Calculated properties

r2SCAN meta-GGA predicts that La3Co7Pd2 (R-3m) (on the lattice of La3Ir7Pd2) has a computed band gap E_g of 0.00 eV.
r2SCAN meta-GGA predicts that YMgInGe2 (P3m1) has a number of electrons in occupied 4d states per Y atom of 2.0, a centre of gravity of the occupied Y 4d states with respect to the Fermi energy of -3.05 eV, a number of electrons in occupied 5s states per In atom of 1.1, a centre of gravity of the occupied In 5s states with respect to the Fermi energy of -6.86 eV, a number of electrons in occupied 5p states per In atom of 2.0 and a centre of gravity of the occupied In 5p states with respect to the Fermi energy of -4.50 eV.
DFT (PBEsol) predicts that HfNb2Si6 (C222) has an electronic density of states near the Fermi level (within about 0.2 eV) of 0.228 states/eV per atom, a Hill-averaged shear modulus G_H of 137.7 GPa, a modulus of elasticity (Hill average) of 326.7 GPa, a Poisson's ratio (Hill) of 0.186, a polycrystalline longitudinal elastic wave velocity v_l of 7.334 km/s and a polycrystalline shear wave velocity of 4.553 km/s.
r2SCAN+U gives ZnCr2GeO6 (R3) an opposite-spin valence band edge below the VBM of 1.05 eV and a CBM offset between the two spin channels of 0.57 eV.